Simulation summary

crystal & symmetry & theory & formation energy [eV per atom] \\
\hline
PtBrCl & P21 & r2SCAN+D4 & -0.4 \\